Calculated properties

ReB2-type ruthenium diboride
functional: r2SCAN
cell volume (Z = 2): 53.19 Å³

tetragonal TaIr2Cu (I4/mmm, tetragonal)
functional: r2SCAN
cell volume: 115.6 Å³
number of formula units Z: 2